DFT results

With a learned potential, quasi-harmonic to first order, on a structure that the potential relaxed and DFT didn't, we obtain for cubic Ca₂La₂Sb₃ (I2₁3) a thermal expansion along c at 300 K by a learned potential of 12.7 10⁻⁶/K.

Calculations on hexagonal Zr₅Si₃B (P6₃/mcm) with a learned potential, quasi-harmonic to first order, on a structure that the potential relaxed and DFT didn't yield a thermal expansion along c at 300 K by a learned potential of 10.8 10⁻⁶/K.

With a learned potential, quasi-harmonic to first order, on a structure that the potential relaxed and DFT didn't, we obtain for tetragonal LuIrBC (P4/nmm) a thermal expansion along c at 300 K by a learned potential of 4.2 10⁻⁶/K.

With a learned potential, quasi-harmonic to first order, on a structure that the potential relaxed and DFT didn't, we obtain for cubic Tb₃Pd₄In (Im-3m) a thermal expansion along c at 300 K by a learned potential of 16.1 10⁻⁶/K.

With a learned potential, quasi-harmonic to first order, on a structure that the potential relaxed and DFT didn't, we obtain for rhombohedral MgSn₂Sb₂ (R-3m) a thermal expansion along c at 300 K by a learned potential of 16.3 10⁻⁶/K.

With a learned potential, quasi-harmonic to first order, on a structure that the potential relaxed and DFT didn't, we obtain for fluorite calcium difluoride a thermal expansion along c at 300 K by a learned potential of 17.7 10⁻⁶/K. Measurements on it find a linear thermal expansion coefficient of 18.9 10⁻⁶/K (300 K).

Calculations on MoNi2B (Cmcm) with a learned potential, quasi-harmonic to first order, on a structure that the potential relaxed and DFT didn't yield a thermal expansion along c at 300 K by a learned potential of 15.2 10⁻⁶/K.

With a learned potential, quasi-harmonic to first order, on a structure that the potential relaxed and DFT didn't, we obtain for cubic BaPt₄Sb₁₂ (Im-3) a thermal expansion along c at 300 K by a learned potential of 7.4 10⁻⁶/K.

With a learned potential, quasi-harmonic to first order, on a structure that the potential relaxed and DFT didn't, we obtain for rhombohedral LuCo₆Ni₆B₆ (R-3m) a thermal expansion along c at 300 K by a learned potential of 5.3 10⁻⁶/K.

Calculations on orthorhombic Li₂CoO₃ (Fddd) with a learned potential, quasi-harmonic to first order, on a structure that the potential relaxed and DFT didn't yield a thermal expansion along c at 300 K by a learned potential of 13.1 10⁻⁶/K.

Calculations on orthorhombic Pt₂AlTaO₈ (Cmm2) with a learned potential, quasi-harmonic to first order, on a structure that the potential relaxed and DFT didn't yield a thermal expansion along c at 300 K by a learned potential of 2.7 10⁻⁶/K.

With a learned potential, quasi-harmonic to first order, on a structure that the potential relaxed and DFT didn't, we obtain for CaAuAl (Pnma) a thermal expansion along c at 300 K by a learned potential of 17.2 10⁻⁶/K.

With PET-OMAD, quasi-harmonic to first order, on a structure that the potential relaxed and DFT didn't, we obtain for cubic LiPd₃H₄ (Pm-3m) a thermal expansion along c at 300 K by a learned potential of 13.8 10⁻⁶/K.

Calculations on Zr5Ge3B (P63/mcm) with a learned potential, quasi-harmonic to first order, on a structure that the potential relaxed and DFT didn't yield a thermal expansion along c at 300 K by a learned potential of 10.6 10⁻⁶/K.

With a learned potential, quasi-harmonic to first order, on a structure that the potential relaxed and DFT didn't, we obtain for orthorhombic LuFeB₂ (Pnma) a thermal expansion along c at 300 K by a learned potential of 6.8 10⁻⁶/K.

Calculations on orthorhombic BeB₂C₂ (Pbcm) with a learned potential, quasi-harmonic to first order, on a structure that the potential relaxed and DFT didn't yield a thermal expansion along c at 300 K by a learned potential of 0.8 10⁻⁶/K.